Calculated properties

formula, symmetry, case, theory, remark, result
CsBaHgBr5, C2/c, -, r2SCAN+rVV10, -, energy above hull (E_hull) 105 meV atom⁻¹; cohesion energy 2.99 eV/atom; density 4.30 g/cm^3; formation energy with SOC -1.593 eV/atom
MnNaK2O4, Fddd, -, HSE06, -, calculated lowest direct bandgap 3.87 eV
AuY8Se4S3, R-3m, -, r2SCAN, -, plasma energy 2.99 eV; Fermi velocity v_F (rms) 3.69 ×10⁵ m/s; bulk resistivity × electron mean free path 23.3 ×10⁻¹⁶ Ω m²; minimum plasma energy ħω_p 2.66 eV; largest principal plasma frequency 3.15 eV; electrical resistivity times electron mean free path (ρ·λ) for transport along the best axis 20.8 ×10⁻¹⁶ Ω m²
WMoSc2Mg2O8, C2/m, -, HISS, not the ground state, calculated bandgap energy 2.89 eV
HgPd5P, P4/mmm, "Au substituting for Hg (AuHg), sublattice concentration 1/4", optB88-vdW, -, average DOS within approximately ±0.4 eV of the Fermi level 0.459 states/eV per atom
AlB4P4Sb, I-4, -, r2SCAN, -, m_e* 0.33 m_e
Ni2Ir, Immm, -, "r2SCAN, from the Fermi surface", -, average plasma frequency 5.46 eV
GaIn3O6, R3, "temperature: 900, bands: hse06, carriers: electrons, doping: 19", phonons at Γ and the response to a field (r2SCAN), -, DC dielectric constant specified in the AMSET settings 13.1; effective polar-mode energy E_po 70 meV